{"formula": "interface of MgSe0.125S0.875 with ZnSe, (001) orientation, at the in-plane lattice constant of ZnSe", "xc": "HSE06+SOC", "conduction-band edge of the second layer above that of the first layer [eV]": -0.525, "valence-band edge of the first layer above that of the second layer [eV]": -1.386, "calculated bandgap of the first layer [eV]": 4.234, "calculated bandgap of the second layer [eV]": 2.323}
{"formula": "amorphous Fe0.67Hf0.13Co0.1B0.1", "xc": "r2SCAN meta-GGA", "remark": "a learned potential made the glass", "density d [g/cm3]": 9.09}
{"formula": "Rb4CaCd3Cl12", "sg": "Im-3m", "xc": "HSE06 hybrid DFT", "calculated fundamental gap including spin–orbit effects [eV]": 4.17}
{"formula": "LaCaON", "sg": "P4/mmm, No. 123", "xc": "HSE06+SOC", "intrinsic Seebeck coefficient along the a axis at 600 K [μV K⁻¹]": -218, "intrinsic Seebeck coefficient along the a axis at 900 K [μV K⁻¹]": -154, "Seebeck coefficient Sc of the undoped material at 600 K [μV K⁻¹]": -289, "Seebeck coefficient Sc of the undoped material at 900 K [μV K⁻¹]": -342}
{"formula": "GaNi2Te3", "sg": "P-3m1, No. 164", "xc": "r²SCAN+rVV10", "volume [Å³ per atom]": 21.6}
{"formula": "WV3O8", "sg": "Cmmm", "xc": "PET-OMat-S (machine-learned potential)", "volume [Å³ per atom]": 11.0}
{"formula": "zincblende GeSi", "case": "Mg_{Ge}, in the growth that favours it most", "xc": "r²SCAN with HSE06 band edges", "E_form at the VBM (q = +1) [eV]": 3.27, "E_form at the VBM (q = 0) [eV]": 3.06, "E_form at the VBM (q = -1) [eV]": 3.44, "E_form at the VBM (q = -2) [eV]": 4.26}
{"formula": "Ag2ZnSiTe4", "sg": "I-42m", "xc": "r²SCAN+rVV10", "ab-plane effective electron mass [m_0]": 0.10, "effective electron mass in the c direction [m_0]": 0.16}
{"formula": "TaLaMg2O6", "sg": "R-3, No. 148", "case": "+3% uniaxial strain along [11-20]", "xc": "DD-RSH-CAM", "calculated bandgap energy [eV]": 6.86}
{"formula": "GeAs2O7", "sg": "P-1, No. 2", "case": "at 600 K", "xc": "r2SCAN meta-GGA", "lattice component of thermal conductivity (κl) [W/m·K]": 3.3, "isotopically pure κph [W/m·K]": 3.3, "lattice thermal conductivity at a crystallite size of 100 nm [W/m·K]": 2.8, "lattice thermal diffusivity [mm²/s]": 1.2, "constant-volume volumetric heat capacity ρc_v [MJ/(m³ K)]": 2.83, "mode-heat-capacity-weighted average anharmonic linewidth as a percentage of frequency": 3.5}
{"formula": "InNaS2", "sg": "R-3m, No. 166", "xc": "r²SCAN+rVV10", "r2SCAN Boltzmann-transport lattice thermal conductivity κl along the best-conducting direction at 300 K [W/m·K]": 3.79}
{"formula": "VBa2OF6", "sg": "Cc, No. 9", "xc": "r²SCAN+U and HSE06", "remark": "signs depend on the cell's orientation", "piezoelectric constant d31 [pC/N]": -1.0, "piezoelectric constant d32 [pC/N]": -2.9, "piezoelectric constant d33 [pC/N]": 6.0, "piezoelectric constant d35 [pC/N]": -8.7}
{"formula": "amorphous Zr–O (33.3 at.% Zr and 66.7 at.% O)", "case": "Li_{i}, mean over sites", "xc": "HSE06 hybrid DFT", "remark": "this method failed its lab check; a learned potential made the glass; the carrier often lies away from the defect", "(+/0) charge transition level above the VBM [eV]": 4.60, "donor ionization energy (+/0) [eV]": 0.61}
{"formula": "Al2RhNi8Nb", "sg": "P4/mmm, No. 123", "xc": "r2SCAN meta-GGA", "ratio of absorption cross-section to particle volume for a small sphere suspended in water at wavelengths of 400 to 700 nm [μm²/μm³]": 12, "ratio of absorption cross-section to particle volume for a small sphere suspended in water at wavelengths of 700 to 1350 nm [μm²/μm³]": 2.4}
{"formula": "TiYF6", "sg": "Immm, No. 71", "xc": "HSE06 hybrid DFT", "calculated bandgap energy [eV]": 3.09}
{"formula": "TlGeTe2", "sg": "P2_1/c, No. 14", "xc": "G0W0 with spin-orbit coupling", "calculated bandgap energy [eV]": 1.07}
{"formula": "Ga5IrU", "sg": "P4/mmm, No. 123", "case": "+1% uniaxial strain along [100]", "xc": "GGA-PBEsol", "lowest ω_opt(Γ) (< 0 if imaginary) [cm^-1]": 100.3}
{"formula": "ZnTa2O6", "sg": "P42/mnm", "case": "neutral Zn vacancy, Zn-rich", "xc": "r2SCAN meta-GGA", "defect formation enthalpy ΔHf [eV]": 6.07}
{"formula": "CdZnSi2As4", "sg": "I-4", "case": "holes", "xc": "HSE06+SOC", "peak thermoelectric power factor per relaxation time at 300 K [×10¹⁰ W/(m K² s)]": 9.7, "peak thermoelectric power factor per relaxation time at 600 K [×10¹⁰ W/(m K² s)]": 35, "peak thermoelectric power factor per relaxation time at 900 K [×10¹⁰ W/(m K² s)]": 63}
{"formula": "Ga6N4PAs", "sg": "P3m1, No. 156", "xc": "GGA-PBEsol", "Hill shear modulus [GPa]": 65.92, "VRH-averaged elastic modulus E [GPa]": 168.0, "elastic stiffness constant C11 [GPa]": 214.0, "elastic stiffness constant C12 [GPa]": 72.81, "elastic stiffness constant C13 [GPa]": 71.92, "elastic stiffness constant C33 [GPa]": 259.5}
{"formula": "D019 PtCo3", "case": "neutral V_{Co}", "xc": "r2SCAN meta-GGA", "vacancy-induced Δμ_tot [μB]": -1.05}
{"formula": "Sn2Ti3Hf", "sg": "P-6m2, No. 187", "xc": "r2SCAN meta-GGA", "volume [Å³ per atom]": 19.2}
{"formula": "Cs2Ac2Ti3O10", "sg": "I4/mmm", "xc": "r²SCAN shifted to the HSE06 gap", "ordinary refractive index at 589 nm": 2.13, "real part of the refractive index for E ∥ c at 589 nm": 2.18}
{"formula": "V7Sb3O24", "sg": "P1, No. 1", "case": "121Sb nuclear gamma resonance (NGR) spectrum", "xc": "r2SCAN meta-GGA", "average isomer shift relative to InSb [mm/s]": 9.05}